formula, space group, theory, result
MnO(OH), Pnma, r2SCAN+U, cell volume 141.6 Å³; number of formula units Z 4
MgCdSSe, #160, DFT (PBEsol), unit cell volume (hexagonal axes) 243.9 Å³; number of formula units Z 3
CuGa3P2S2, #115, r2SCAN meta-GGA, volume of the unit cell 155.5 Å³; number of formula units Z 1
Na3Li, #166, r2SCAN meta-GGA, "cell volume V (hexagonal axes, 12 atoms) 402.4 Å³"
Sn4S3Te, #38, r2SCAN meta-GGA, volume of the conventional unit cell 434.3 Å³; number of atoms in the cell 16
Sn2CGe, P3m1, PET-OMat-S (machine-learned potential), volume of the conventional unit cell (8 atoms) 171.0 Å³
MnCuAl2, #123, r2SCAN meta-GGA, volume of the unit cell 53.32 Å³; number of atoms in the cell 4
Ga5AlN3As3, #157, PET-OMAD-S (machine-learned potential), unit-cell volume (12 atoms) 197.6 Å³
UCuSb2, #11, r2SCAN meta-GGA, unit cell volume 187.2 Å³; number of atoms in the cell 8
La3BiTe2, #12, DFT (PBEsol), unit-cell volume 402.2 Å³; number of formula units Z 2
ZrAuSb, #62, DFT (PBEsol), cell volume V 250.6 Å³; number of atoms in the cell 12
Bi2MgHfO6, #146, r2SCAN meta-GGA, volume of the unit cell (hexagonal axes) 406.8 Å³; number of formula units Z 3
Sr2IrRuFe2Ge4, #21, PET-OMat-S (machine-learned potential), conventional cell volume 376.7 Å³; number of atoms in the cell 20
ZrNbCN, #123, MS2, cell volume V 47.08 Å³; number of formula units Z 1
K3SmHo2Te6, C2/m, r2SCAN+rVV10, volume of the unit cell (Z = 2) 840.0 Å³
Nb3Si2, #127, PET-OMat-S (machine-learned potential), volume of the conventional unit cell (10 atoms) 160.9 Å³